{"compound": "D022 VAl3", "space_group": "I4/mmm", "method": "GGA-PBEsol", "unit cell volume [Å³]": 115.3, "number of atoms in the cell": 8}
{"compound": "AcScO3", "space_group": "R-3c", "method": "r²SCAN", "unit cell volume (hexagonal axes, Z = 6) [Å³]": 415.8}
{"compound": "orthorhombic Nb2Mn", "space_group": "Cmmm, #65", "method": "r²SCAN", "unit cell volume [Å³]": 499.5, "number of formula units Z": 10, "volume per atom [Å³]": 16.65}
{"compound": "CdZn3S2Te2", "space_group": "R3m", "method": "DFT-LDA", "unit cell volume (hexagonal axes, 24 atoms) [Å³]": 580.2, "volume per atom [Å³]": 24.18}
{"compound": "W2MoS9", "space_group": "Cmmm", "method": "PET-OMAD-S (machine-learned potential)", "unit cell volume [Å³]": 647.7, "number of formula units Z": 2, "volume per atom [Å³]": 26.99}
{"compound": "cubic NaKTe", "space_group": "F-43m, #216", "method": "PET-MAD-S 1.6 (machine-learned potential)", "unit cell volume [Å³]": 467.2, "number of atoms in the cell": 12}
{"compound": "CaLaPt2Si2", "space_group": "P-3m1", "method": "r²SCAN", "unit cell volume (Z = 1) [Å³]": 130.2, "volume per atom [Å³]": 21.70}
{"compound": "orthorhombic HfZr3O8", "space_group": "Pmm2, #25", "method": "r²SCAN", "unit cell volume [Å³]": 135.0, "number of formula units Z": 1}
{"compound": "CsCl-type rhodium aluminide", "method": "GGA-PBEsol", "unit cell volume (Z = 1) [Å³]": 26.24}
{"compound": "trigonal Pd2ZnAl2", "space_group": "P-3m1, #164", "method": "r²SCAN", "unit cell volume (5 atoms) [Å³]": 79.30}
{"compound": "orthorhombic ordered Cd0.6Hg0.4S0.8Se0.2", "space_group": "Imm2, #44", "method": "r²SCAN", "unit cell volume (20 atoms) [Å³]": 424.7}
{"compound": "orthorhombic SrPbHfTiO6", "space_group": "Pmmm, #47", "method": "GGA-PBEsol", "unit cell volume (10 atoms) [Å³]": 129.7}
{"compound": "U2S3OCl4", "space_group": "R3m", "method": "rVV10", "unit cell volume (hexagonal axes) [Å³]": 772.9, "number of formula units Z": 3, "volume per atom [Å³]": 25.76}
{"compound": "Sr2CaTi3Pd6Sb6", "space_group": "P-3m1", "method": "r²SCAN", "unit cell volume [Å³]": 395.1, "number of formula units Z": 1}
{"compound": "trigonal Al3N2As", "space_group": "P3m1, #156", "method": "PET-MAD-S 1.6 (machine-learned potential)", "unit cell volume (Z = 1) [Å³]": 81.78}
{"compound": "Ag2ThF6", "space_group": "P-62m", "method": "r2SCAN+rVV10", "unit cell volume (9 atoms) [Å³]": 125.6}
{"compound": "orthorhombic stannic selenide (SnSe2)", "space_group": "Pbcn, #60", "method": "r²SCAN", "unit cell volume [Å³]": 357.5, "number of formula units Z": 4}
{"compound": "LaTaO4", "space_group": "Cmc21", "method": "GGA-PBEsol", "unit cell volume [Å³]": 323.7, "number of atoms in the cell": 24}
{"compound": "hexagonal TaWRuC", "space_group": "P-6m2, #187", "method": "PET-MAD-S 1.6 (machine-learned potential)", "unit cell volume (Z = 2) [Å³]": 105.8, "volume per atom [Å³]": 13.23}
{"compound": "rhombohedral RbNa2Au3Bi2", "space_group": "R-3m, #166", "method": "SOGGA11", "unit cell volume (hexagonal axes, 24 atoms) [Å³]": 709.0}
{"compound": "orthorhombic HfZr2AlC4", "space_group": "Pmmm, #47", "method": "LAK", "unit cell volume (8 atoms) [Å³]": 99.91}
{"compound": "monoclinic Ba4P2FCl", "space_group": "C2/m, #12", "method": "GGA-PBEsol", "unit cell volume [Å³]": 505.6, "number of atoms in the cell": 16, "volume per atom [Å³]": 31.60}
{"compound": "tetragonal Ta3Nb3V2Ir8Ge8", "space_group": "P-4, #81", "method": "r²SCAN", "unit cell volume [Å³]": 419.3, "number of formula units Z": 1}
{"compound": "orthorhombic CsPd2AuSe4", "space_group": "Cmmm, #65", "method": "HSEsol", "unit cell volume [Å³]": 489.1, "number of atoms in the cell": 16}
{"compound": "monoclinic Al4Se3Po2", "space_group": "C2/m, #12", "method": "PET-MAD-S 1.6 (machine-learned potential)", "unit cell volume (Z = 2) [Å³]": 421.7}
{"compound": "Rh2HfSn", "space_group": "Fm-3m", "method": "r²SCAN", "unit cell volume (Z = 4) [Å³]": 268.8}
{"compound": "AlB2-type magnesium diboride", "method": "PET-OMAD-S (machine-learned potential)", "unit cell volume (Z = 1) [Å³]": 28.44, "volume per atom [Å³]": 9.479}
{"compound": "hexagonal pentacalcium fluoride triphosphate (Ca5(PO4)3F)", "space_group": "P6_3/m, #176", "method": "r²SCAN", "unit cell volume (Z = 2) [Å³]": 520.4}
{"compound": "FePO4", "space_group": "C222", "method": "r²SCAN", "unit cell volume [Å³]": 3610, "number of atoms in the cell": 144}
{"compound": "monoclinic CsV4S8", "space_group": "C2, #5", "method": "r²SCAN", "unit cell volume (26 atoms) [Å³]": 670.0}
{"compound": "L12 LuGa3", "method": "MACE-MPA-0 (machine-learned potential)", "unit cell volume (Z = 1) [Å³]": 74.56}
{"compound": "Sc3CuN", "space_group": "Pm-3m", "method": "r2SCAN+rVV10", "unit cell volume [Å³]": 82.50, "number of formula units Z": 1, "volume per atom [Å³]": 16.50}